According to r²SCAN, C1 Mn1 Sc1 [C2/m] has a plasma frequency of 2.99 eV, a rms Fermi velocity of 3.03 ×10⁵ m/s, a resistivity times mean free path of 17.7 ×10⁻¹⁶ Ω m², a lowest plasma frequency of 1.39 eV, a highest plasma frequency of 4.40 eV and a resistivity times mean free path along best axis of 9.01 ×10⁻¹⁶ Ω m².
According to r²SCAN, Mn4 Si2 Zr1 [P42/mnm] has a plasma frequency of 2.39 eV, a rms Fermi velocity of 2.55 ×10⁵ m/s, a resistivity times mean free path of 23.6 ×10⁻¹⁶ Ω m², a lowest plasma frequency of 2.29 eV, a highest plasma frequency of 2.59 eV and a resistivity times mean free path along best axis of 21.1 ×10⁻¹⁶ Ω m².
According to r²SCAN, W2Mo5 [R-3m] has a plasma frequency of 7.49 eV, a rms Fermi velocity of 8.32 ×10⁵ m/s, a resistivity times mean free path of 7.78 ×10⁻¹⁶ Ω m², a lowest plasma frequency of 7.48 eV, a highest plasma frequency of 7.50 eV and a resistivity times mean free path along best axis of 7.59 ×10⁻¹⁶ Ω m².
At the r²SCAN level, Ac1 Cu2 Ge2 Y1 [P-3m1] shows a plasma frequency of 2.46 eV, a rms Fermi velocity of 4.38 ×10⁵ m/s, a resistivity times mean free path of 39.7 ×10⁻¹⁶ Ω m², a lowest plasma frequency of 1.68 eV, a highest plasma frequency of 2.77 eV and a resistivity times mean free path along best axis of 33.6 ×10⁻¹⁶ Ω m².
According to r²SCAN, ThNi2Al3 [P6/mmm] has a plasma frequency of 4.78 eV, a rms Fermi velocity of 5.87 ×10⁵ m/s, a resistivity times mean free path of 13.1 ×10⁻¹⁶ Ω m², a lowest plasma frequency of 4.28 eV, a highest plasma frequency of 5.01 eV and a resistivity times mean free path along best axis of 11.6 ×10⁻¹⁶ Ω m².
According to r²SCAN, Mo3 N4 Ta3 [P4mm] has a plasma frequency of 4.84 eV, a rms Fermi velocity of 5.82 ×10⁵ m/s, a resistivity times mean free path of 13.3 ×10⁻¹⁶ Ω m², a lowest plasma frequency of 1.26 eV, a highest plasma frequency of 5.86 eV and a resistivity times mean free path along best axis of 9.13 ×10⁻¹⁶ Ω m².
According to r²SCAN, Al3 Hf2 Mn1 [P63/mmc] has a plasma frequency of 1.75 eV, a rms Fermi velocity of 2.12 ×10⁵ m/s, a resistivity times mean free path of 37.0 ×10⁻¹⁶ Ω m², a lowest plasma frequency of 1.56 eV, a highest plasma frequency of 2.09 eV and a resistivity times mean free path along best axis of 27.0 ×10⁻¹⁶ Ω m².
According to r²SCAN, Bi3 Ge3 Y10 [P-62m] has a plasma frequency of 2.15 eV, a rms Fermi velocity of 2.75 ×10⁵ m/s, a resistivity times mean free path of 31.0 ×10⁻¹⁶ Ω m², a lowest plasma frequency of 2.10 eV, a highest plasma frequency of 2.25 eV and a resistivity times mean free path along best axis of 28.6 ×10⁻¹⁶ Ω m².